Q: What does DFT-r2SCAN give for monoclinic Ag2SiS3 in Cc?
A: The maximum e31,f of a clamped film is 0.56 C/m2 and the energy harvesting figure of merit in the optimum orientation is 3.7 GPa.

Q: What does DFT-r2SCAN give for orthorhombic tin(II) chloride phosphate in Ama2?
A: The maximum e31,f of a clamped film is 0.39 C/m2 and the energy harvesting figure of merit in the optimum orientation is 0.69 GPa.

Task: estimate the r2SCAN+U and PBEsol+U result for tetragonal MoFeSr3O7 in I4mm.
Answer: maximum e31,f of a clamped film 2.82 C/m2 and energy harvesting figure of merit in the optimum orientation 12.8 GPa

Q: What does r2SCAN+rVV10 and r2SCAN give for monoclinic ZnTl2I4 in P21?
A: The maximum e31,f of a clamped film is 0.13 C/m2 and the energy harvesting figure of merit in the optimum orientation is 0.16 GPa.

Task: estimate the r2SCAN+U and HSE06 result for monoclinic BaMn2O9P2 in C2.
Answer: maximum e31,f of a clamped film 0.45 C/m2 and energy harvesting figure of merit in the optimum orientation 2.6 GPa